Simulation summary

crystal; symmetry; system; functional; remark; result
monoclinic PtSnS4; C2/m, No. 12; at 300 K; r2SCAN+rVV10; -; "κ_L 28 W/(m K); isotopically pure lattice thermal conductivity 29 W/(m K); lattice thermal conductivity at a crystallite size of 100 nm 12 W/(m K); lattice thermal diffusivity 16 mm²/s; C_V per unit volume 1.76 MJ/(m³ K); heat-capacity-weighted relative anharmonic linewidth (% of phonon frequency) 0.65"
cubic LiCl(100)/cubic C(100) heterointerface, coincidence cell 2; -; -; r2SCAN+rVV10 with HSE06 band edges; -; "barrier height for holes going from LiCl to C -1.67 eV; barrier height for electrons going from C to LiCl 0.919 eV"
ZnSe–AlAs heterointerface (substrate: GaAs(110)); -; -; HSE06 + spin-orbit coupling; this method failed a lab check: barrier for electrons; barrier height for electrons going from ZnSe to AlAs 0.173 eV
trigonal TlPt2S3; P-3m1, No. 164; temperature: 300, mass of: S, mass: 79.0; Boltzmann equation in r2SCAN, with S's mass set to 79; -; "coherence fraction κ_C/(κ_P + κ_C) at room temperature from r2SCAN BTE calculations with one element's mass modified 6.66 %; four-phonon scattering fraction for heat-carrying modes at room temperature from the Boltzmann transport equation with r2SCAN and an altered atomic mass for one element 12.6 %; Λ_50 at room temperature (phonon BTE, r2SCAN, mass of one element changed) 14.4 nm; r2SCAN phonon thermal conductivity in the a direction at room temperature from Boltzmann transport theory with one element's mass artificially altered 3.14 W/(m K); b-axis lattice thermal conductivity at room temperature (BTE, r2SCAN) with the atomic mass of one element changed 3.14 W/(m K); κ_L along c at room temperature (r2SCAN BTE, mass of one atomic species changed) 0.33 W/(m K)"
monoclinic AgAuS; C2/c, No. 15; -; r2SCAN+D3(BJ); -; m_h* (harmonic average over directions) 0.319 mₑ
tetragonal BaZnPF; P4/nmm, No. 129; zinc-on-barium antisite defect, in the growth that favours it most; r2SCAN with HSE06 band edges; -; "formation energy E_f of the defect with charge 0 for a Fermi level at the top of the valence band 2.44 eV; formation energy E_f of the defect with charge -1 for a Fermi level at the top of the valence band 3.82 eV; formation energy E_f of the defect with charge -2 for a Fermi level at the top of the valence band 5.05 eV"
orthorhombic SrZrO3; Pnma, No. 62; n-type conduction; r2SCAN + spin-orbit coupling; -; peak τ-scaled power factor σS²/τ at room temperature under the constraint abs(S) ≥ 100 μV K⁻¹ 13 ×10¹⁰ W/(m K² s)
hexagonal Li2Ca2Si2O7; P6122, No. 178; -; DFT-r2SCAN; -; "phonon free energy F_ph(50 K) 83 meV/atom; phonon free energy F_ph(100 K) 82 meV/atom; phonon free energy F_ph(200 K) 75 meV/atom; phonon free energy F_ph(298 K) 62 meV/atom; phonon free energy F_ph(600 K) -11 meV/atom; phonon free energy F_ph(1000 K) -161 meV/atom"